DFT results

With HSE, we obtain for CrPdFe4 [F-43m] a density of states within about 0.4 eV of the Fermi level of 0.336 states/eV per atom, a spin polarisation near the Fermi level of -18.17 % and a largest spin moment on one atom of 3.866 μB. Calculations on Sr6S5 [C2/m] with r²SCAN+rVV10 yield a hole mass (at 15° from the normal to the ab plane) of 2.6 m_e, a hole mass (at 15° from a) of 5.0 m_e and a hole mass (along b) of 5.7 m_e.